Calculated properties

Q: What does DFT-r2SCAN give for cubic V23C6 (space group Fm-3m)?
A: The mean on site force constant (V) is 214 N/m and the mean on site force constant (C) is 205 N/m.

Q: What does r2SCAN+rVV10 give for monoclinic Ca6Se5S (space group C2/m)?
A: The mean on site force constant (Ca) is 83 N/m, the mean on site force constant (Se) is 90 N/m and the mean on site force constant (S) is 82 N/m.